Mg<sub>2</sub>Cd<sub>3</sub>SSe<sub>4</sub> in Imm2 was studied in DFT-PBEsol, where its shear sound speed (polycrystalline) equals 1.843 km/s and its Debye temperature from elastic wave velocities equals 207.0 K. Y6SnTe5 in C2/m was studied in r2SCAN+rVV10, where its 400–700 nm absorption cross section per volume of a sphere in water in the small-particle limit equals 17 μm²/μm³ and its 700–1350 nm absorption cross section per volume of a sphere in water in the small-particle limit equals 20 μm²/μm³.